First-principles data

At the DFT-r2SCAN level, SrSnCdSb2 in Cmc21 shows a unit cell volume of 624.7 Å³ and a number of formula units Z of 4.

According to PET-OMAD-S (machine-learned potential), Hf2ZrVMn2Si4 in Cm has a cell volume of 299.1 Å³, a number of atoms in the cell of 20 and a volume per atom of 14.96 Å³.

According to DFT-r2SCAN, BaMg3O4 in Pmmn, no. 59 has a unit cell volume (32 atoms) of 405.1 Å³.

At the r²SCAN+rVV10 level, AsCoFMn in P4mm, no. 99 shows a unit cell volume of 979.2 Å³, a number of formula units Z of 18 and a volume per atom of 13.60 Å³.

At the DFT-HSE06 level, RuSi2 in P4/mmm, no. 123 shows a unit cell volume of 42.21 Å³ and a number of formula units Z of 1.

According to DFT-r2SCAN, Ag2CdPbTe4 in I-42m, no. 121 has a unit-cell volume (16 atoms) of 557.1 Å³.

At the EAM (force field) level, MgPd3Co2 in P-3m1 shows a cell volume of 89.36 Å³ and a number of atoms in the cell of 6.

According to HISS, Nb2CSb MAX phase in P63/mmc has a unit cell volume of 124.3 Å³, a number of formula units Z of 2 and a volume per atom of 15.53 Å³.